Simulation summary

rhombohedral ScAlCO (R-3m); PBEsol, harmonic; ratio of the lowest phonon gap's upper edge to its lower (1 if there is no gap) by PBEsol 1; zero-point energy by PBEsol 76.2 meV per atom; vibrational entropy at 298 K by PBEsol 59.6 J/(mol K)
L10 PtZn (P4/mmm), at 7.5 GPa; PET-OMAD-S (machine-learned potential); lowest optical phonon at the zone centre (negative if imaginary) 173.9 cm⁻¹; mean linear thermal expansion coefficient at 300 K 10.45 10⁻⁶/K; mean Grüneisen parameter at 300 K 2.402; heat capacity at constant pressure at 300 K 48.60 J/(mol K); entropy at 298.15 K 71.46 J/(mol K)
cubic Na7LiSe4 (P-43m); PET-OMAD-S (machine-learned potential); mean linear thermal expansion coefficient at 300 K 31.45 10⁻⁶/K; mean Grüneisen parameter at 300 K 1.510; heat capacity at constant pressure at 300 K 298.3 J/(mol K); entropy at 298.15 K 437.9 J/(mol K)
rock-salt ScSe (Fm-3m), at: L; r2SCAN+rVV10, harmonic, at constant volume; harmonic heat capacity at 298 K by r2SCAN 47.2 J/(mol K)
cubic potassium iodide (KI) (Fm-3m), at 3 GPa; DFT-PBE; heat capacity at constant pressure at 300 K 50.02 J/(mol K); entropy at 298.15 K 96.42 J/(mol K); vs observed: KI (Fm-3m) at ambient pressure: heat capacity = 52.93 J/(mol K) (298 K), standard entropy = 106 J/(mol K) (298 K)
orthorhombic lithium tetrafluoroborate (LiBF4) (C2221); a learned potential, harmonic, at constant volume, on a structure that the potential relaxed and DFT didn't; harmonic heat capacity at 298 K by a learned potential 100.2 J/(mol K)
cubic LaIn3 (Pm-3m); PBEsol with the coupling to phonons; Sommerfeld coefficient γ 8.31 mJ/(mol K²); vs observed: Sommerfeld coefficient = 6.28 mJ/(mol K²) (AuCu3 type)
cubic lead chloride (PbCl2) (Fm-3m); PBEsol, harmonic; ratio of the lowest phonon gap's upper edge to its lower (1 if there is no gap) by PBEsol 1; zero-point energy by PBEsol 19.9 meV per atom; vibrational entropy at 298 K by PBEsol 136.8 J/(mol K); vs observed: PbCl2 (orthorhombic, Pnma): standard entropy = 136 J/(mol K)
half-Heusler MgAuSn (F-43m); PET-OMAD-S (machine-learned potential); lowest optical phonon at the zone centre (negative if imaginary) 132.2 cm⁻¹; mean linear thermal expansion coefficient at 300 K 17.36 10⁻⁶/K; mean Grüneisen parameter at 300 K 2.075; heat capacity at constant pressure at 300 K 74.07 J/(mol K); entropy at 298.15 K 116.97 J/(mol K)
claudetite I (arsenic trioxide) (As2O3); r2SCAN+rVV10, harmonic; ratio of the lowest phonon gap's upper edge to its lower (1 if there is no gap) by r2SCAN 1.08; zero-point energy by r2SCAN 66.1 meV per atom; vibrational entropy at 298 K by r2SCAN 113.0 J/(mol K); vs observed: standard entropy = 234 J/(mol K) for As4O6 (monoclinic, 298 K)
Li4Pb7 (Immm); a learned potential, harmonic, on a structure that the potential relaxed and DFT didn't; ratio of the lowest phonon gap's upper edge to its lower (1 if there is no gap) by a learned potential 2.15; zero-point energy by a learned potential 22.1 meV per atom; vibrational entropy at 298 K by a learned potential 524 J/(mol K)
monoclinic Fe2Se3S (Pm); DFT-PBEsol; mean linear thermal expansion coefficient at 300 K 8.323 10⁻⁶/K; mean Grüneisen parameter at 300 K 1.507; heat capacity at constant pressure at 300 K 133.62 J/(mol K); entropy at 298.15 K 140.64 J/(mol K)
cubic MgNi3B (Pm-3m); PET-OMat, quasi-harmonic to first order, at constant pressure (on a structure that the potential relaxed and DFT didn't); heat capacity at constant pressure at 300 K by a learned potential 106.0 J/(mol K)
orthorhombic CsRb2Au3 (Cmcm), element: Cs; a learned potential, harmonic, on a structure that the potential relaxed and DFT didn't; ratio of the lowest phonon gap's upper edge to its lower (1 if there is no gap) by a learned potential 1.14; zero-point energy by a learned potential 9.9 meV per atom; vibrational entropy at 298 K by a learned potential 368.4 J/(mol K); mean frequency of Cs's vibrations by a learned potential 61 cm⁻¹; root-mean-square displacement of Cs along one axis at 298 K by a learned potential 0.164 Å
tetragonal BeZn2P2 (I-42d), temperature: 300; self-consistent phonons (a learned potential corrected by r2SCAN, on DFT's structure as the potential relaxed it when warm); vibrational free energy at 300 K by SCPH in a potential corrected to r2SCAN 0.6 meV per atom; vibrational entropy at 300 K by SCPH in a potential corrected to r2SCAN 138.5 J/(mol K); temperature from which it is stable by SCPH in a potential corrected to r2SCAN 0.0 K
LiHgP (F-43m); DFT-PBEsol; lowest optical phonon at the zone centre (negative if imaginary) 161.6 cm⁻¹; mean linear thermal expansion coefficient at 300 K 17.93 10⁻⁶/K; mean Grüneisen parameter at 300 K 1.596; heat capacity at constant pressure at 300 K 70.47 J/(mol K); entropy at 298.15 K 101.82 J/(mol K)